We ran HSE on ScCdPd4 (space group F-43m) and found that its calculated energy gap is 0.00 eV. We ran r²SCAN on MoRu6 (space group C2/m) (-1.6% biaxial strain in the (001) plane) and found that its calculated energy gap is 0.00 eV. We ran HSE on KSrAsO4 (space group P212121) and found that its calculated energy gap is 6.00 eV. We ran HSE on Li2Hg2PSb (space group R3m) ([1-100] axis strained uniaxially by -1.5%) and found that its calculated energy gap is 0.00 eV. When MgCdZn2S4 (space group Cm) (+0.8% biaxial strain in the (001) plane) is calculated with HISS, the calculated energy gap is 3.57 eV. When Lu2MnTiO6 (space group P21/c) is calculated with HSE, the calculated energy gap is 3.14 eV. We ran HSE on La4NiAl3O12 (space group I4/mmm) and found that its calculated energy gap is 2.24 eV. When the (10-10) surface of RbAgF2 (space group R-3m) (7.1 Å film) is calculated with GGA-PBEsol, the calculated energy gap is 1.98 eV.